DFT results

Q: What does r²SCAN give for Be4IrAl (F-43m)?
A: The heat of formation is -0.64 eV per atom.

Task: estimate the r2SCAN+rVV10 result for C6H3O2NCl2 (P-1).
Answer: mean Bader atomic volume of carbon 9.7 Å³, mean Bader atomic volume of hydrogen 5.8 Å³, mean Bader atomic volume of oxygen 15.8 Å³, mean Bader atomic volume of nitrogen 6.8 Å³ and mean Bader atomic volume of chlorine 28.9 Å³

Q: What does r²SCAN give for La2ZnZrO6 (R-3)?
A: The electron effective mass in the ab plane is 3.5 m_0 and the effective mass of electrons along the crystallographic c axis is 2.3 m_0.

Task: estimate the r2SCAN with HSE06 band edges result for an O-on-F antisite in DyOF (dysprosium oxide fluoride) (R-3m) (remark: 4f levels left out).
Answer: (+2/+1) CTL above the VBM 0.56 eV, (+2/+1) CTL below the CBM 6.10 eV, (+1/−1) CTL above the VBM 1.38 eV and (+1/−1) CTL below the CBM 5.29 eV

Q: What does r²SCAN give for Al on Zr's site next to Ga on Zr's site in monoclinic ZrO2 (P21/c)?
A: The binding energy (energy cost of separating the pair) for (Al_Zr–Ga_Zr)× formed from Al_Zr× + Ga_Zr× is 1.37 eV and the binding energy (energy cost of separating the pair) for (Al_Zr–Ga_Zr)′′ formed from Al_Zr′ + Ga_Zr′ is 0.07 eV.

Task: estimate the GGA-PBEsol result for W8Al (Immm) (remark: doubtful: it relaxed to a cell whose proportions differ from the given one's by over 8%).
Answer: density of states within about 0.2 eV of the Fermi energy 0.539 states/eV per atom

Q: What does HSE give for Sr-site Na in SrLaAuSTe2 (Cmcm) (site fraction 1/6) (remark: doubtful: it includes the strain energy of another functional's geometry)?
A: The substitution energy E_sub is 2.93 eV.

Task: estimate the Boltzmann equation in r2SCAN+U result for Nd3FeO6 (Cmc21) (remark: without scattering by spins).
Answer: lattice thermal conductivity anisotropy κ_max/κ_min at 300 K (r2SCAN+U) 1.53, lattice thermal conductivity along the least conductive direction at 300 K (r2SCAN+U) 3.60 W m-1 K-1 and Tr(κph)/3 at 300 K from the phonon Boltzmann equation at the r2SCAN+U level 4.39 W m-1 K-1

Q: What does PET-OMAD-S+D3(BJ) (machine-learned potential) give for a sheet of HfSe2 (hafnium(IV) selenide) (R-3m) (2L)?
A: The cleavage energy Ecl is 0.67 J/m^2.

Q: What does r²SCAN give for TiMo2Al (F-43m)?
A: The absorptive part of the interband relative permittivity at 3 eV is 25 and the absorptive part of the interband relative permittivity at 5 eV is 10.

Task: estimate the r2SCAN+rVV10 result for Cs2S2 (dicesium disulfide) (Immm).
Answer: average second-order on-site IFC of Cs atoms 32 N/m and average second-order on-site IFC of S atoms 99 N/m

Q: What does DD-RSH-CAM give for Mg on Sn's site in inverse spinel Mg2SnO4 (Imma)?
A: The (0/−2) CTL above the VBM is 3.27 eV and the (0/−2) CTL below the CBM is 2.95 eV.

Q: What does r2SCAN+rVV10 give for C10H22PPt (P-1)?
A: The me* along [110] is 2.7 m_0, the electron effective mass along a direction 14° from [1−11] is 19 m_0 and the electron effective mass along a direction 18° from [011] is 46 m_0.

Q: What does r²SCAN give for YPtSn (P-62m)?
A: The average second-order on-site IFC of Y atoms is 105 N/m, the average second-order on-site IFC of Pt atoms is 109 N/m and the average second-order on-site IFC of Sn atoms is 135 N/m.

Task: estimate the GGA-PBEsol result for Ta2Nb3Te4 (Cm) (remark: doubtful: the cell and its end members may not have kept one structure).
Answer: alloy formation enthalpy from the I4/m parent compounds Nb5Te4 and Ta5Te4 10.74 meV atom⁻¹

Q: What does r²SCAN give for YMgGe (I4/mmm)?
A: The shear modulus is 55.6 GPa, the E is 132 GPa, the Poisson's ratio σ is 0.19, the density is 4.63 g/cm³, the incompressibility K is 70.8 GPa and the universal anisotropic index is 0.33.

Task: estimate the r2SCAN with HSE06 band edges result for Zn on Cd's site in CdZn3S4 (P-43m) (in the growth that favours it most) (remark: Its formation energy is below zero at every Fermi level, so either the crystal takes up this defect in bulk, or a competing phase that would limit it isn't listed).
Answer: formation energy ΔEf with the Fermi level at the center of the bandgap -0.14 eV

Q: What does r²SCAN give for the (10-17) surface of KNdTe2 (R-3m)?
A: The surface formation energy is 0.35 J/m^2.

Q: What does r²SCAN give for AgPS2 (R-3) (evaluated at temperature T = 300 K)?
A: The lattice thermal conductivity is 0.85 W m-1 K-1, the isotope-pure lattice thermal conductivity (LTC) is 0.85 W m-1 K-1, the κL at 100 nm grain size is 0.59 W m-1 K-1, the lattice thermal diffusivity is 0.49 mm²/s, the volumetric heat capacity at constant volume is 1.74 MJ/(m³ K) and the heat-capacity-weighted anharmonic phonon linewidth as a percentage of frequency is 5.9.

Task: estimate the r2SCAN+U result for Nb3Mo(PO4)6 (R3).
Answer: hole effective mass along c 48 m_0

Task: estimate the r²SCAN result for Ba2BiSbO6 (R-3) (+2% biaxial strain in the (0001) plane).
Answer: frequency of the lowest Γ-point optical mode (negative values denote imaginary frequencies) 68.13 cm^-1, relative permittivity εr (electronic contribution, averaged over directions) 4.956, directionally averaged long-wavelength refractive index 2.226 and extraordinary minus ordinary refractive index -0.065

Task: estimate the r2SCAN with HSE06 band edges result for Se-site As in LiTbSe2 (R-3m) (remark: 4f levels left out).
Answer: (+3/+1) CTL above the VBM 0.21 eV, (+3/+1) CTL below the CBM 2.10 eV, (0/−1) CTL above the VBM 0.84 eV and (0/−1) CTL below the CBM 1.47 eV

Q: What does r²SCAN give for Co substituting for Ni at the NiSi2(001)/Si(001) interface (1.69×10¹⁴ cm⁻²) (remark: an idealized interface; this method failed its lab check)?
A: The interstitial site energy in the bulk-like region of Si, referenced to the main interfacial site is 3.08 eV, the ΔE vs. main interface site (Ni site, NiSi2 atomic layer 1) is 0.49 eV, the energy to move the dopant from the main interface site to the Ni site in the third atomic layer of NiSi2 is 0.00 eV and the energy difference ΔE (Ni site in the bulk-like region of NiSi2 minus main interfacial site) is -0.17 eV.

Task: estimate the r2SCAN+rVV10 result for C7H4AgBrO3 (P2_1/c).
Answer: E_above_hull 262 meV atom⁻¹, atomization energy per atom 5.10 eV per atom and density 2.96 g/cm³